barite-type europium(II) sulfate was studied in r²SCAN+U, with Eu²⁺ and U = 5 eV, where its r2SCAN+U band gap including 4f electrons equals 4.28 eV.
Within r²SCAN+U, with Eu²⁺ and U = 5 eV, Eu2RuGe (Amm2) is found to have a r2SCAN+U band gap including 4f electrons of 0.00 eV.